HSE06 gives ZrV₃O₉ [Cc] (remark: the magnetic order is undecided) a magnetic moment of 1.00 μB/formula unit.